compound & space group & functional & average distance from Bi to its 6 nearest neighbors [Å] & average distance from Sb to its 6 nearest neighbors [Å] \\
\hline
Bi1 Ge2 Sb3 Se8 & Pm, #6 & r²SCAN+rVV10 & 2.947 & 2.897 \\